Calculated properties

CsSr2BiO5 (space group Immm, orthorhombic) by SevenNet-l3i5 (machine-learned potential) → cell volume V 330.3 Å³, number of atoms in the cell 18
BaAg2Br8 (space group I422, tetragonal) by GGA-PBEsol → cell volume V 685.1 Å³, number of atoms in the cell 22